Simulation summary

TlZrS₂F [P2₁/m]; r2SCAN meta-GGA; electric field gradient (EFG) Vzz at fluorine nuclei 3.34 ×10²¹ V/m²; quadrupole asymmetry parameter for fluorine 0.31
LaAgPdIn [R3m]; r2SCAN meta-GGA (remark: doubtful); e-ph resistivity at 300 K (I ∥ ab) 63.12 micro-ohm cm; phonon-limited electrical resistivity ρc at 300 K 320.4 micro-ohm cm; λep 3.004; electron MFP at 300 K 2.217 nm